DFT results

| Formula | Symmetry | Theory | Result |
|---|---|---|---|
| Ta3NbIr5 | Imm2 | MACE-MPA-0 (machine-learned potential) | volume of the unit cell (18 atoms) 284.6 Å³; volume per atom 15.81 Å³ |
| Y2Tl2SSe3 | P3m1 | GGA-PBEsol | volume of the unit cell 216.4 Å³; number of formula units Z 1 |